Simulation summary

gallium antimonate (#109) was studied in r²SCAN, where its max. EO coefficient rij equals 0.45 pm/V, its maximum electro-optic figure of merit n³r equals 4.03 pm/V and its maximum electro-optic figure of merit n³r/ε (ε along the field) equals 0.40 pm/V. K1 Na2 (#194) was studied in r²SCAN, where its ωp equals 3.95 eV, its root mean square (RMS) electron velocity on the Fermi surface equals 7.35 ×10⁵ m/s, its ρλ equals 23.7 ×10⁻¹⁶ Ω m², its lowest plasma frequency ωp equals 3.85 eV, its highest plasma frequency ωp in any direction equals 3.99 eV and its product of bulk resistivity and mean free path (ρ0λ) along the optimal axis equals 23.1 ×10⁻¹⁶ Ω m². Ag2 Au10 Ca1 (#69) was studied in r²SCAN, where its imaginary part of the interband dielectric function at 3 eV equals 7.4 and its imaginary part of the interband dielectric function at 5 eV equals 5.0. Within rVV10, elemental sulfur (#67) (external pressure of 8 GPa) is found to have a lowest zone-center optical phonon frequency (negative if imaginary) of 126.0 1/cm.